Calculated properties

At the r²SCAN level, La2IrAgGa in P2_1/m, monoclinic shows a CIELAB lightness of 78, an a* value of -1, a b* value of 6 and a chroma in the CIE L*a*b* colour space of 6.

According to r²SCAN, Zr2MnSi2 in P4/mbm, tetragonal has a CIELAB lightness of 74, an a* value of 2, a b* value of 2 and a chroma in the CIE L*a*b* colour space of 3.

At the r²SCAN level, NbVPd in P-1, triclinic shows a CIELAB lightness of 83, an a* value of -1, a b* value of 3 and a chroma in the CIE L*a*b* colour space of 4.

At the r²SCAN level, Ni2CuGa2 in P4/mbm, tetragonal shows a CIELAB lightness of 75, an a* value of -3, a b* value of -2 and a chroma in the CIE L*a*b* colour space of 3.

At the r²SCAN level, Zr2Pt9Ga in P4/mmm, tetragonal shows a CIELAB lightness of 81, an a* value of 1, a b* value of -1 and a chroma in the CIE L*a*b* colour space of 1.

At the r²SCAN level, NbSi in P2_13, cubic shows a CIELAB lightness of 76, an a* value of 2, a b* value of 4 and a chroma in the CIE L*a*b* colour space of 5.

At the r²SCAN+rVV10 level, CuPtSe4 in C2/m shows a CIELAB lightness of 84, an a* value of 0.00, a b* value of 3 and a chroma in the CIE L*a*b* colour space of 3.

According to r²SCAN, Mg3Pd2Ag2 in C2/m, monoclinic has a CIELAB lightness of 91, an a* value of -2, a b* value of 22 and a chroma in the CIE L*a*b* colour space of 22.

At the r²SCAN level, Ca3Au3Al8 in C2/m shows a CIELAB lightness of 81, an a* value of 2, a b* value of 0.00 and a chroma in the CIE L*a*b* colour space of 2.

At the r²SCAN level, Y3Ni4Sn4 in Immm, orthorhombic shows a CIELAB lightness of 70, an a* value of 10, a b* value of 6 and a chroma in the CIE L*a*b* colour space of 12.

According to r²SCAN, Mg3InSn in P21/m has a CIELAB lightness of 93, an a* value of 0.00, a b* value of 0.00 and a chroma in the CIE L*a*b* colour space of 0.00.

At the r²SCAN level, τ-Zr2Co21B6 shows a CIELAB lightness of 81, a b* value of 6 and a chroma in the CIE L*a*b* colour space of 6.

According to r²SCAN, Sr3Mg2Zn9 in Immm, orthorhombic has a CIELAB lightness of 86, an a* value of 0.00, a b* value of 2 and a chroma in the CIE L*a*b* colour space of 2.

According to r²SCAN, TiVMoRh in P4mm has a CIELAB lightness of 84, an a* value of 0.00, a b* value of 7 and a chroma in the CIE L*a*b* colour space of 7.

At the r²SCAN level, Co3Ni in P-6m2, hexagonal shows a CIELAB lightness of 86, an a* value of -2, a b* value of -1 and a chroma in the CIE L*a*b* colour space of 2.

According to r²SCAN, La2NiGa7 in P-4m2, tetragonal has a CIELAB lightness of 82, an a* value of 1, a b* value of 4 and a chroma in the CIE L*a*b* colour space of 4.

According to r²SCAN, MgCo2Sn4 in R-3m, rhombohedral has a CIELAB lightness of 74, an a* value of 0.00, a b* value of -1 and a chroma in the CIE L*a*b* colour space of 1.

According to r²SCAN, Sr2Pd4Bi3 in Cmce, orthorhombic has a CIELAB lightness of 74, an a* value of 5, a b* value of 3 and a chroma in the CIE L*a*b* colour space of 6.

At the r²SCAN level, Sc11Ag4Al9 in Cmmm, orthorhombic shows a CIELAB lightness of 81, an a* value of -2, a b* value of 3 and a chroma in the CIE L*a*b* colour space of 3.

According to r²SCAN, TiNbFe2 in P4/mmm has a CIELAB lightness of 77, an a* value of 0.00, a b* value of 0.00 and a chroma in the CIE L*a*b* colour space of 0.00.

According to r²SCAN, Ca2Pt2Sn in Immm, orthorhombic has a CIELAB lightness of 74, an a* value of 1, a b* value of 6 and a chroma in the CIE L*a*b* colour space of 6.

At the r²SCAN level, Y4CO2N in I4/mmm, tetragonal shows a CIELAB lightness of 58, an a* value of -4, a b* value of 6 and a chroma in the CIE L*a*b* colour space of 7.

At the r²SCAN level, ZrPdIn2 in Cmcm, orthorhombic shows a CIELAB lightness of 77, an a* value of -3, a b* value of 7 and a chroma in the CIE L*a*b* colour space of 7.

At the r²SCAN level, ZrPd2Zn2 in C2/m shows a CIELAB lightness of 79, an a* value of 0.00, a b* value of 6 and a chroma in the CIE L*a*b* colour space of 6.